Cl6 In1 Sr1 Tl1 (P-31c); r2SCAN+rVV10 shifted to the HSE06 gap; refractive index at long wavelengths 1.77; electronic permittivity 3.13; refractive index at 589 nm 1.81; birefringence at long wavelengths 0.020; birefringence at 589 nm 0.021; Abbe number 29